Calculated properties

compound	symmetry	method	remark	result
orthorhombic tridymite (silica)	C222$_1$	TM	-	cell volume 341.8 Å³; number of formula units Z 8
monoclinic FeF$_3$ (iron(III) fluoride)	P2$_1$/m	r²SCAN+U	-	cell volume 772.8 Å³; number of atoms in the cell 56; volume per atom 13.80 Å³
monoclinic In$_3$GaAlSb$_5$	Cm	HSE06	-	volume of the unit cell 651.1 Å³; number of formula units Z 2; volume per atom 32.56 Å³
tetragonal RuAl (ruthenium aluminide)	P4/mmm	LDA	-	unit-cell volume 25.86 Å³; number of atoms in the cell 2
rhombohedral In$_4$Al$_4$P$_4$SbAs$_3$	R3m	GGA-PBE	-	volume of the conventional unit cell (hexagonal axes) 1235 Å³; number of atoms in the cell 48
orthorhombic Ti$_2$WAl$_9$	Fmmm	BEEF-vdW	-	unit-cell volume 743.9 Å³; number of formula units Z 4
tetragonal LaAgMg$_5$	P4/mmm	r²SCAN	doubtful	volume of the unit cell 179.1 Å³; number of atoms in the cell 7; volume per atom 25.58 Å³
MgIn2SnS4	I-42m	rev-vdW-DF2	-	unit cell volume 393.7 Å³; number of formula units Z 2